Computed values

Formula	Symmetry	Method	Unit cell volume (hexagonal axes, Z = 3) [Å³]
KInO₂	No. 166	DFT-PBEsol	172.6